Simulation summary

- InS (P63/mmc), sheet, 1 layer: PET-MAD-S 1.6+D3(BJ) (machine-learned potential) cleaving energy 0.32 J/m^2
- 2H-tantalum(IV) sulfide (#194), two-dimensional (2D) nanosheet, 3L: PBE+D3(BJ) cleaving energy 0.55 J/m^2
- calcium cadmium bromide (CaCdBr4) (#10), two-dimensional (2D) nanosheet, 3L: r2SCAN+D3(BJ)-ATM cleaving energy 0.16 J/m^2
- NbSSe (#160), two-dimensional (2D) nanosheet, 1-layer-thick film: PBE+D3(BJ) cleaving energy 0.59 J/m^2
- Hf3SSe5 (#8), two-dimensional (2D) nanosheet, 1-layer-thick film: r2SCAN+D3(BJ) cleaving energy 0.33 J/m^2
- hafnium zirconium selenide (Hf2ZrSe6) (#162), two-dimensional (2D) nanosheet, 2L: SevenNet-l3i5+D3(BJ) (machine-learned potential) cleaving energy 0.45 J/m^2
- BiSbTe3 (#160), two-dimensional (2D) nanosheet, 1-layer-thick film: MACE-MPA-0+D3(BJ) (machine-learned potential) cleaving energy 0.51 J/m^2
- α-bismuth triselenide, two-dimensional (2D) nanosheet, 2L: MACE-MPA-0+D3(BJ) (machine-learned potential) cleaving energy 0.37 J/m^2
- ordered HfS1.5Se0.5 (#8), two-dimensional (2D) nanosheet, 3L: r2SCAN+D3(BJ) cleaving energy 0.34 J/m^2
- Bi2SSeTe (#160), two-dimensional (2D) nanosheet, 2L: PET-OMat-S+D3(BJ) (machine-learned potential) cleaving energy 0.36 J/m^2
- bismuth telluride iodide (#156), two-dimensional (2D) nanosheet, 2L: revPBE+D3(BJ) cleaving energy 0.47 J/m^2
- CdI2-type magnesium diiodide, two-dimensional (2D) nanosheet, 2L: r2SCAN+D3(BJ) cleaving energy 0.19 J/m^2
- titanium(IV) sulfide (#164), two-dimensional (2D) nanosheet, 4L: PBE+D3(BJ) cleaving energy 0.56 J/m^2
- 1T-VTe2 (P-3m1), sheet, 4 layers: PBE+D3(BJ) cleaving energy 0.66 J/m^2
- 1T-tin(IV) selenide, two-dimensional (2D) nanosheet, 2L: optB88-vdW cleaving energy 0.35 J/m^2
- W2MoS3Se3 (#8), two-dimensional (2D) nanosheet, 2L: PBE+D3(BJ) cleaving energy 0.57 J/m^2
- tantalum molybdenum selenide (TaMoSe4) (#8), two-dimensional (2D) nanosheet, 2L: LDA cleaving energy 0.42 J/m^2
- tin lead oxide (SnPbO2) (#129), two-dimensional (2D) nanosheet, 3L: rev-vdW-DF2 cleaving energy 0.35 J/m^2
- copper tin oxide (CuSnO2) (#99), two-dimensional (2D) nanosheet, 3L: rev-vdW-DF2 cleaving energy 0.26 J/m^2
- In2O2ClBr (#25), two-dimensional (2D) nanosheet, 2L: PET-MAD-S 1.6+D3(BJ) (machine-learned potential) cleaving energy 0.24 J/m^2
- VAsBr (P3m1), sheet, 2 layers: PBE+D3(BJ) cleaving energy 0.70 J/m^2
- Sn3S2Se4 (#12), two-dimensional (2D) nanosheet, 1-layer-thick film: PBE+D3(BJ) cleaving energy 0.34 J/m^2
- Sb4Se3S3 (P2/m), sheet, 2 layers: optB88-vdW cleaving energy 0.40 J/m^2
- SnSTe (#156), two-dimensional (2D) nanosheet, 4L: r2SCAN+D3(BJ) cleaving energy 0.35 J/m^2